triclinic CuAg$_2$YF$_8$ [P$\bar{1}$], (110)-oriented surface, F-terminated, with F and 2 F beneath by DFT (r2SCAN) => E$_{surf}$ 0.25 J/m^2